Simulation summary

| Compound | Space group | Case | Theory | Remark | Formation energy with the Fermi level at midgap [eV] |
|---|---|---|---|---|---|
| Sc2SeS2 | Immm | Mg on Sc's site, in the growth that favours it most | r2SCAN with HSE06 band edges | further charges may be stable | 0.51 |
| BiInTe2 | R3m | F on Te's site, site 3a at 0 0 0.59, in the growth that favours it most | r2SCAN+rVV10 with HSE06 band edges | The perfect crystal gains by a distortion that a defect or a carrier set off in another calculation, so it is probably unstable at 0 K, and these numbers are for the undistorted form | 0.65 |
| Cu3GaAl2Se6 | C2 | Si incorporated on the Al sublattice (Si_Al), 2a site at x = 0, y = 0.5, z = 0, growth conditions giving the lowest defect formation energy | r2SCAN with HSE06 band edges | further charges may be stable | 0.67 |
| Cu2CdSiSe2S2 | C2 | Cd vacancy defect (Vac_Cd), in the growth regime where the defect forms most readily | r2SCAN with HSE06 band edges | further charges may be stable | 0.84 |
| stannite Ag2CdSnS4 | - | Cd-on-Ag antisite (Cd_Ag), in the growth regime where the defect forms most readily | r2SCAN+rVV10 with HSE06 band edges | further charges may be stable | 0.13 |
| delafossite LaCuO2 | R-3m | O vacancy defect (Vac_O), in the growth regime where the defect forms most readily | r2SCAN with HSE06 band edges | further charges may be stable | 3.70 |
| Al2S3 | I41/amd | Be incorporated on the Al sublattice (Be_Al), Wyckoff 8e, fractional coordinates (0, 0.25, 0.2), defect formation energy minimized over allowed chemical potentials | r2SCAN with HSE06 band edges | further charges may be stable | 0.27 |
| SrB2O4 | Pbcn | O vacancy defect (Vac_O), 8d site (0.09, 0.24, 0.59), growth conditions most favorable to the defect | r2SCAN with HSE06 band edges | - | 1.98 |
| Cu3PSe4 | I-42m | Cu interstitial (Cu_i), in the growth regime where the defect forms most readily | r2SCAN with HSE06 band edges | further charges may be stable | 1.26 |
| CuGaTeS | Cc | V on Cu's site, in the growth that favours it most | r2SCAN with HSE06 band edges | - | 1.64 |
| La2Pd2O5 | P42/m | N incorporated on the O sublattice (N_O), Wyckoff 8k, (x, y, z) = (0.2, 0.59, 0.24), lowest defect E_f over the allowed chemical potential range | r2SCAN with HSE06 band edges | - | 3.02 |
| NiAs-type MgTe | P63/mmc | F on Te's site, in the growth that favours it most | r2SCAN+rVV10 with HSE06 band edges | - | 0.86 |
| Sr2Bi2O7 | Imma | Bi interstitial (Bi_i), chemical potentials set by the host's decomposition products | r2SCAN with HSE06 band edges | further charges may be stable | 1.29 |
| BaThBr6 | Pmma | Se incorporated on the Br sublattice (Se_Br), most favourable growth environment for this defect, position 4i, (x, y, z) = (0.07, 0, 0.86) | r2SCAN+rVV10 with HSE06 band edges | - | 0.65 |
| MgTe2O5 | Pbcn | Mg-on-Te antisite (Mg_Te), in the growth regime where the defect forms most readily | r2SCAN with HSE06 band edges | further charges may be stable | 1.50 |
| perovskite YGaO3 | Pnma | interstitial H, in the growth that favours it most | r2SCAN with HSE06 band edges | - | 1.19 |
| SrCu2O4 | I41/a | Sr interstitial (Sr_i), chemical potentials set by the host's decomposition products | r2SCAN with HSE06 band edges | further charges may be stable | 4.41 |
| Sr2Sc2(B2O5)(BO3)2 | P-1 | Sr-on-Sc antisite (Sr_Sc), in the growth regime where the defect forms most readily | r2SCAN with HSE06 band edges | further charges may be stable | 0.33 |
| zinc-blende CdTe | F-43m | Li on Cd's site, in the growth that favours it most | r2SCAN+rVV10 with HSE06 band edges | - | 0.19 |
| orthorhombic SiP2 | Pbam | H interstitial (H_i), in the growth regime where the defect forms most readily | r2SCAN+rVV10 with HSE06 band edges | - | 1.13 |
| DyBi2O4I | P4/mmm | Mg on Dy's site, in the growth that favours it most | r2SCAN with HSE06 band edges | - | 1.42 |
| orthorhombic Bi2Se3 | - | Se vacancy defect (Vac_Se), 4c position, (x, y, z) = (0.22, 0.25, 0.3), growth chemical potentials minimizing the defect's E_form | r2SCAN+rVV10 with HSE06 band edges | further charges may be stable | 0.31 |
| Zn5Te4S | Imm2 | F incorporated on the S sublattice (F_S), in the growth regime where the defect forms most readily | r2SCAN+rVV10 with HSE06 band edges | - | 1.22 |
| CaAgP | P-62m | Sr incorporated on the Ag sublattice (Sr_Ag), in the growth regime where the defect forms most readily | r2SCAN with HSE06 band edges | - | 1.92 |